Calculated properties

With SevenNet-l3i5 (machine-learned potential), we obtain for Sr₂RuSnO₆ in No. 123 a cell volume V (Z = 1) of 133.3 Å³.

With MS-PBEl, we obtain for Ir₃Al in No. 140 a unit cell volume (16 atoms) of 221.6 Å³.

With PBE, we obtain for ordered Sn₀.₅Ge₀.₅ in No. 44 a volume of the conventional unit cell (12 atoms) of 359.2 Å³ and a volume per atom of 29.93 Å³.

With PBEsol, we obtain for HfVW in No. 156 a volume of the unit cell of 49.24 Å³ and a number of formula units Z of 1.

Calculations on SbBN₂ in No. 189 with LDA yield a cell volume of 141.7 Å³ and a number of formula units Z of 3.

Calculations on PtAg in No. 166 with EAM (force field) yield a volume of the conventional unit cell (hexagonal axes, 12 atoms) of 188.5 Å³.

With r2SCAN, we obtain for YPtSn in No. 44 a cell volume V of 264.6 Å³, a number of formula units Z of 4 and a volume per atom of 22.05 Å³.

With r2SCAN, we obtain for Pt8Pb in I4/mmm a cell volume V of 288.9 Å³ and a number of atoms in the cell of 18.

With PBE, we obtain for Ta2WCN2 in Pm a cell volume V (6 atoms) of 64.30 Å³.

Calculations on ZrAg₂ in No. 139 with optB88-vdW yield a unit cell volume (Z = 2) of 116.3 Å³ and a volume per atom of 19.38 Å³.

With LDA, we obtain for rock-salt GeS in Fm-3m a unit cell volume (8 atoms) of 149.8 Å³ and a volume per atom of 18.72 Å³.

Calculations on ScMg₂ in No. 129 with r2SCAN yield a cell volume V (Z = 2) of 139.3 Å³.

With r2SCAN, we obtain for Sc₂Rh₃Ge in No. 166 a unit-cell volume (hexagonal axes) of 291.1 Å³ and a number of formula units Z of 3.

Calculations on La₂FeBiO₆ in No. 148 with CHGNet 0.3.0 (machine-learned potential) (remark: not the ground state) yield a volume of the conventional unit cell (hexagonal axes, Z = 3) of 444.4 Å³ and a volume per atom of 14.81 Å³.

With r2SCAN, we obtain for Ga₇P₃Bi₃Sb in No. 160 a unit cell volume (hexagonal axes) of 1102 Å³, a number of formula units Z of 3 and a volume per atom of 26.25 Å³.

With LDA, we obtain for PtNiTe₄ in No. 12 a unit cell volume (Z = 2) of 272.4 Å³.

With PBEsol, we obtain for SrAgZn in No. 44 a unit cell volume (12 atoms) of 283.4 Å³.

With MEAM (force field), we obtain for W4Ni9 in R-3m (remark: doubtful: it relaxed to a cell whose proportions differ from the given one's by over 8%) a unit cell volume (hexagonal axes) of 484.7 Å³, a number of atoms in the cell of 39 and a volume per atom of 12.43 Å³.

Calculations on GeSiO4 in P-421m with PBE yield a cell volume of 106.0 Å³ and a number of formula units Z of 2.

With revPBE, we obtain for PtS₂ in No. 58 a conventional cell volume (6 atoms) of 111.4 Å³ and a volume per atom of 18.57 Å³.

With PBE, we obtain for V₂Pt in No. 189 a unit-cell volume (Z = 3) of 129.5 Å³.

Calculations on Ta3SiO6 in R-3m with r2SCAN yield a cell volume V (hexagonal axes) of 832.8 Å³ and a number of atoms in the cell of 60.

With PBE+U, we obtain for MgCdTi₂O₆ in No. 146 a unit cell volume (hexagonal axes) of 339.4 Å³ and a number of atoms in the cell of 30.

With PW91, we obtain for Sc₃InN₄ in No. 123 a unit cell volume of 95.79 Å³ and a number of formula units Z of 1.

Calculations on La₂Ni₃Sn₅ in No. 72 with r2SCAN yield a unit cell volume (40 atoms) of 868.0 Å³.

Calculations on ordered GaAs₀.₅Sb₀.₅ in No. 156 with GAM yield a unit cell volume (8 atoms) of 225.7 Å³.

Calculations on antifluorite Na₂S in No. 225 with PBE+D3(BJ) yield a cell volume (12 atoms) of 266.0 Å³.

Calculations on KScHf₂O₆ in No. 38 with PBEsol yield a unit cell volume of 270.9 Å³ and a number of atoms in the cell of 20.

With r2SCAN+rVV10, we obtain for C20H14CuN10O14S4 in P-1 a volume of the conventional unit cell of 707.5 Å³ and a number of atoms in the cell of 63.

Calculations on fcc Pd with r2SCAN yield a unit-cell volume (4 atoms) of 59.95 Å³.

With SCAN, we obtain for TiCo2Si in Fm-3m a cell volume (Z = 4) of 185.4 Å³.

With PBEsol, we obtain for B₂Al₃NP₄ in No. 160 a volume of the conventional unit cell (hexagonal axes, Z = 3) of 437.1 Å³.